Computed values

K2LiAs (R3m) by HSE → conventional cell volume (hexagonal axes) 372.4 Å³, number of formula units Z 3
InGa3BAs5 (R3m) by GGA-PBEsol → unit cell volume (hexagonal axes) 655.9 Å³, number of formula units Z 3
Fe3Ni2 (C2/m) by PET-OMat-S (machine-learned potential) → cell volume 113.6 Å³, number of formula units Z 2
InY2AlN4 (P-4m2) by MACE-MPA-0 (machine-learned potential) → volume of the conventional unit cell 120.2 Å³, number of formula units Z 1, volume per atom 15.02 Å³
AuIn2 (Fm-3m) by PBEsol+SOC → unit-cell volume 277.3 Å³, number of formula units Z 4
MnFeS2 (P-3m1) by r²SCAN → conventional cell volume 63.92 Å³, number of atoms in the cell 4, volume per atom 15.98 Å³
Ni2AgPb (P4/mmm) by EAM (force field) (remark: doubtful: it relaxed to a cell whose proportions differ from the given one's by over 8%) → cell volume 69.52 Å³, number of atoms in the cell 4
niobium phosphide (P-6m2) by AM05 → unit cell volume (Z = 1) 31.15 Å³
Ag2TiO3 (C2/c) by r2SCAN+rVV10 → conventional cell volume (Z = 8) 620.2 Å³
BaIr4In2Ge4 (I-42m) by r²SCAN → unit-cell volume 431.4 Å³, number of atoms in the cell 22, volume per atom 19.61 Å³
KGaTe2 (I-42d) by HISS → unit cell volume 580.4 Å³, number of formula units Z 4
Cu2CdTiSe4 (Amm2) by r²SCAN → unit cell volume (16 atoms) 376.2 Å³